Mg2Os2P (space group P4/mbm) was studied in DFT-r2SCAN, where its volumetric mass density equals 9.514 g/cc, its average nearest-neighbor distance ⟨dNN⟩ equals 2.477 Å, its length of lattice vector a equals 6.016 Å, its unit-cell edge length c equals 4.437 Å and its mean Os-site bond distance (CN = 2) equals 2.302 Å. Within r²SCAN+rVV10, ZnAt2 (space group P63mc) is found to have a volumetric mass density of 7.714 g/cc, an average nearest-neighbor distance ⟨dNN⟩ of 2.937 Å, a length of lattice vector a of 4.164 Å, a unit-cell edge length c of 13.92 Å and a mean Zn-site bond distance (CN = 6) of 2.937 Å. Within DFT-r2SCAN, WCu (space group P63/mmc) is found to have a volumetric mass density of 13.69 g/cc, an average nearest-neighbor distance ⟨dNN⟩ of 2.476 Å, a length of lattice vector a of 3.753 Å, a unit-cell edge length c of 4.919 Å and a mean W-site bond distance (CN = 6) of 2.491 Å. amorphous Ge0.38Sb0.08Te0.54 was studied in r²SCAN+rVV10 (remark: a learned potential made the glass), where its gravimetric density equals 5.562 g/cc, its modulus of elasticity equals 24.584 GPa, its mean coordination equals 2.872, its average bond length equals 2.752 Å and its formation energy per atom (E_form) equals 0.059 eV/atom. Measurements on SrHfO3 (perovskite) find a density of 7.74 g/cm³ (from unit-cell volume). cubic perovskite SrHfO3 was studied in DFT-r2SCAN, where its volumetric mass density equals 7.47 g/cc, its energy relative to competing phases equals 39 meV/atom and its cohesion energy equals 6.95 eV/atom. Within DFT-r2SCAN, Fe3Zn5 (space group P4/mmm) is found to have a volumetric mass density of 7.77 g/cc, an energy relative to competing phases of 70 meV/atom, a cohesion energy of 2.63 eV/atom and an electronic density of states at the Fermi level N(EF) of 0.51 per eV per atom. Hf2AlSi2 (space group Pbam) was studied in DFT-r2SCAN, where its volumetric mass density equals 8.76 g/cc, its cohesion energy equals 5.73 eV/atom and its electronic density of states at the Fermi level N(EF) equals 0.529 per eV per atom. Within r²SCAN+rVV10, amorphous Sn0.73Ge0.15Zn0.12O1.88 (remark: a learned potential made the glass) is found to have a gravimetric density of 6.157 g/cc, a modulus of elasticity of 111.408 GPa, an average cation coordination number of 5.471, an average bond length of 2.023 Å and a formation energy per atom (E_form) of -1.712 eV/atom. amorphous Ag0.21Ge0.09As0.23Se0.47 was studied in r²SCAN+rVV10 (remark: a learned potential made the glass), where its gravimetric density equals 5.574 g/cc, its modulus of elasticity equals 29.209 GPa, its mean coordination equals 3.593, its average bond length equals 2.581 Å and its formation energy per atom (E_form) equals -0.071 eV/atom. Within DFT-r2SCAN, amorphous Zr0.63Au0.15B0.22 (remark: a learned potential made the glass) is found to have a gravimetric density of 7.955 g/cc, a mean coordination of 11.61, an average bond length of 2.969 Å and a formation energy per atom (E_form) of -0.316 eV/atom. Within r²SCAN+rVV10, amorphous Ge30Se42Te28 (remark: a learned potential made the glass) is found to have a gravimetric density of 4.710 g/cc, a modulus of elasticity of 17.511 GPa, a mean coordination of 2.610, an average bond length of 2.492 Å and a formation energy per atom (E_form) of -0.092 eV/atom. Within a learned potential, amorphous As0.27Te0.642Se0.088 is found to have a specific mass of 5.428 g/cc, a total atom concentration of 29.956 atoms/nm³ and a mean coordination number ⟨r⟩ of 2.487. Nb6AlIn2C3 (space group Cm) was studied in DFT-r2SCAN, where its volumetric mass density equals 7.648 g/cc, its average nearest-neighbor distance ⟨dNN⟩ equals 2.381 Å, its length of lattice vector a equals 5.436 Å, its lattice constant b equals 9.417 Å, its unit-cell edge length c equals 7.435 Å and its conventional unit-cell parameter β equals 104.1 deg. Within DFT-r2SCAN, Zn35CrO36 (space group P3m1) is found to have a volumetric mass density of 5.67 g/cc, an energy relative to competing phases of 28 meV/atom, a cohesion energy of 3.81 eV/atom and an electronic density of states at the Fermi level N(EF) of 0.06 per eV per atom. In experiments on SrAlSiN3 (orthorhombic, Cmc21), the density is 4.145 g/cm³ (calculated from X-ray cell). SrAlSiN3 (space group Cc) was studied in r²SCAN+rVV10, where its volumetric mass density equals 4.21 g/cc, its energy relative to competing phases equals 1 meV/atom and its cohesion energy equals 5.68 eV/atom. amorphous Ga79Si21 oxide was studied in r²SCAN+rVV10 (remark: a learned potential made the glass), where its specific mass equals 4.42 g/cc.